Computed values

At the PET-OMat-S+D3(BJ) (machine-learned potential) level, a sheet of SiS2 (two layers, parallel, S over S) shows a bilayer binding energy of 0.216 J m⁻². At the r²SCAN level, VCrRh (No. 129) shows a per-atom electron population of the occupied V(3d) states of 3.8, a normalized first moment of the occupied V 3d projected density of states about E_F of -2.51 eV, a per-atom electron population of the occupied Cr(3d) states of 5.1, a normalized first moment of the occupied Cr 3d projected density of states about E_F of -2.42 eV, a per-atom electron population of the occupied Rh(4d) states of 8.2 and a normalized first moment of the occupied Rh 4d projected density of states about E_F of -3.21 eV. At the r2SCAN+rVV10 level, BaN (No. 12) shows a reflectivity at 450 nm of 20 %, a reflectivity at 550 nm of 22 %, a reflectivity at 633 nm of 30 % and a reflectivity at 650 nm of 31 %. According to r2SCAN+rVV10, Cs₂PtO₂ (No. 139) has a single-axis rms displacement u_rms (Cs, 0 K) of 0.047 Å, a single-axis rms displacement u_rms (Pt, 0 K) of 0.039 Å and a single-axis rms displacement u_rms (O, 0 K) of 0.075 Å. According to r²SCAN, AcGaF6 (R-3m) has a mean atomic volume of 13 Å³ per atom. According to r2SCAN+rVV10, VO₂F (No. 62) (for T = 300 K) has an upper cut-off frequency enclosing 50% of the integrated spectral thermal conductivity κ(ω) of 92 1/cm and an upper cut-off frequency enclosing 90% of the integrated spectral thermal conductivity κ(ω) of 479 1/cm. According to HSE06 with spin–orbit coupling, mobile holes (h⁺) in Rb₂PtC₂ (No. 164) has a thermoelectric power (TEP) at 600 K with doping of 1e+18 per cubic centimetre of 724 μV/K, a thermoelectric power (TEP) at 600 K with doping of 1e+19 per cubic centimetre of 525 μV/K, a thermoelectric power (TEP) at 600 K with doping of 1e+20 per cubic centimetre of 326 μV/K and a thermoelectric power (TEP) at 600 K with doping of 1e+21 per cubic centimetre of 116 μV/K. According to AM05, Bi2O2S (P-3m1) (+1% biaxial strain in the (0001) plane) has a strain energy of 1.558 meV atom⁻¹ and a half-trace of the in-plane stress tensor (compression negative) of 1.442 GPa.